Calculated properties

| crystal | space group | functional | result |
|---|---|---|---|
| rhombohedral PbTiCl6 | R3, rhombohedral | vdW-DF2 | volume of the conventional unit cell (hexagonal axes) 670.5 Å³; number of atoms in the cell 24; volume per atom 27.94 Å³ |
| rhombohedral BaNiO2 | R-3m, rhombohedral | r2SCAN+U | cell volume (hexagonal axes, 12 atoms) 168.2 Å³; volume per atom 14.02 Å³ |
| ScAuS2 | R-3m | PET-MAD-S 1.6 (machine-learned potential) | unit cell volume (hexagonal axes) 273.7 Å³; number of atoms in the cell 12 |
| Zn2FeV3O8 | R-3m | r2SCAN+U | unit cell volume (hexagonal axes, 42 atoms) 447.7 Å³ |